DFT results

Calculations on LiVSi2O6 clinopyroxene (C2/c) with HSE06 yield a sizes of the largest moments within atomic spheres (V) of 1.50 μB. Calculations on GeSiCSn (Cc) (at 2.5 GPa) with HSE06 yield a lowest optical phonon at the zone centre (negative if imaginary) of 101.4 cm⁻¹. With r2SCAN and r2SCAN+rVV10, we obtain for CaGa2Te4 (Cccm) an electronic permittivity of 9.01, an ionic permittivity of 5.64, a refractive index of 3.00, a birefringence of 0.494, a reflectance below the gap of 0.250 and an electronic polarisability of 37.8 Å³ per formula unit. With r2SCAN + SOC, we obtain for WCrMnGa (F-43m) an orbital moments (spins along a, W) of -0.045 μB, an orbital moments (spins along a, Cr) of -0.004 μB, an orbital moments (spins along a, Mn) of 0.039 μB and an orbital moments (spins along a, Ga) of 0.004 μB. Calculations on Mn3FeAl4 (I4/mmm) (double counting: fixed, bands: pbesol, kelvin: 600) with PBEsol+DMFT at 600 K with a fixed double counting yield a magnetic ions' share of the states at the poorer edge of the gap by DMFT, taken as 0 if there is no gap or a wide band sets it of 0.00 % and a mean lasting moment of the Mn atoms by DMFT of 2.64 μB. Calculations on the (010) surface of CHKN2 (P212121) (ending in H over H and CN2) with r2SCAN+rVV10 yield a surface energy of 0.28 J/m². Calculations on BiSbO4 (P21/c) with r²SCAN yield an electrons per atom (filled shells, Sb 5p) of 1.1, a band centre from the valence band top (filled shells, Sb 5p) of -5.33 eV, an electrons per atom (filled shells, O 2p) of 5.0 and a band centre from the valence band top (filled shells, O 2p) of -3.10 eV. With r²SCAN, we obtain for Tl-1201 (TlBa2CuO5) a resistivity times mean free path along worst axis of 162 ×10⁻¹⁶ Ω m² and a spin polarisation of current of -42 %. With PET-OMat-S (machine-learned potential), we obtain for GaBiS2 (P2/c) a lowest optical phonon at the zone centre (negative if imaginary) of 33.48 cm⁻¹. With HSE06, we obtain for Sb-doped MoSi2(110)/Si(001) interface (Sb on Si site) (1.12×10¹⁴ cm⁻²) (remark: an idealized interface; the same calculation in r2SCAN failed its lab check) an electron barrier of 0.72 eV and a hole barrier of 0.43 eV. Calculations on La3NiIn (C2/m) with r²SCAN yield a resistivity times mean free path along worst axis of 34.2 ×10⁻¹⁶ Ω m². Calculations on MgZrSe3 (P21/m) (at 300 K) with r2SCAN+rVV10 yield a median free path (heat carriers) of 25 nm, a median speed (heat carriers) of 2.1 km/s and a median lifetime (heat carriers) of 11 ps. With r2SCAN+U, we obtain for VO2 (P-1) an energy of formation of -2.41 eV per atom. When V2O4 (P21/c) is measured, the formation enthalpy is -1427.2 kJ/mol, or -2.4653 eV/atom (single crystal, 298.15 K, combustion calorimetry). Calculations on Ti5Si4 (001) deposited on Na (100) with r2SCAN+rVV10 yield a work of separation of 1.25 J/m², a shortest distance across of 2.86 Å and a contact potential of 1.72 eV. With r²SCAN, we obtain for Ba2SrGa2Sn2 (Immm) a quadrupole coupling size (Sr) of 4.50 MHz, a highest NQR line (Sr) of 0.709 MHz, a field gradient Vzz (Ga) of -4.88 ×10²¹ V/m², a field gradient's asymmetry (Ga) of 0.28, a quadrupole coupling size (Ga) of 20.2 MHz and a highest NQR line (Ga) of 10.2 MHz. With r²SCAN, we obtain for Fr2TlNbO4 (I-4) a field gradient Vzz (O) of -0.93 ×10²¹ V/m², a field gradient's asymmetry (O) of 0.38, a quadrupole coupling size (O) of 0.574 MHz and a highest NQR line (O) of 0.168 MHz. With r²SCAN, we obtain for ScMgGaSn (Pmmm) a field gradient Vzz (Sn) of 13.9 ×10²¹ V/m² and a field gradient's asymmetry (Sn) of 0.95. With r2SCAN + SOC, we obtain for conduction electrons in K2AuP (Cmcm) (remark: The undoped crystal's own electrons and holes change the coefficient by 10 μV/K or more up to 10¹⁸ per cm³ at 900 K, and the second set's often at heavier doping and lower temperature too. Those values hang on the gap, and on giving electrons and holes the same relaxation time. r2SCAN usually makes a gap too narrow. HSE06 gives these bands a gap of 1.41 eV) a highest power factor over relaxation time (300 K) of 6.5 ×10¹⁰ W/(m K² s), a highest power factor over relaxation time (600 K) of 17 ×10¹⁰ W/(m K² s) and a highest power factor over relaxation time (900 K) of 29 ×10¹⁰ W/(m K² s). With r²SCAN, we obtain for amorphous iron-tantalum-boron-carbon (60 at.% Fe, 5 at.% Ta, 29 at.% B and 6 at.% C) (remark: a learned potential made the glass) a density of 7.856 g/cm³ and a formation energy of -0.002 eV/atom. With r2SCAN+rVV10, we obtain for CeBiOS2 (P4/nmm) a log moment slope with log volume of 0.67 and a hydrostatic bulk modulus of 63.7 GPa. Calculations on melt-quenched amorphous (Hf0.72Ti0.28)O2 with r2SCAN+rVV10 (remark: a learned potential made the glass) yield a harmonic heat capacity (100 K) of 0.128 J/(g K), a harmonic heat capacity (150 K) of 0.196 J/(g K), a harmonic heat capacity (200 K) of 0.250 J/(g K), a harmonic heat capacity (250 K) of 0.291 J/(g K), a harmonic heat capacity (300 K) of 0.321 J/(g K) and a harmonic heat capacity (400 K) of 0.360 J/(g K). With HSE06, we obtain for EuPo (Fm-3m) a theoretical least direct gap of 1.49 eV. With r²SCAN, we obtain for RaSrO2 (R-3m) a mean Bader charge (Ra) of 1.50 e, a mean Bader charge (Sr) of 1.56 e and a mean Bader charge (O) of -1.53 e. Calculations on AgAuO2 (C2/m) with an optimally tuned hybrid (PBE-based) yield a tuned share of exact exchange at short range of 38.0 % and a spread of the Wannier function that it's tuned on of 0.88 Å².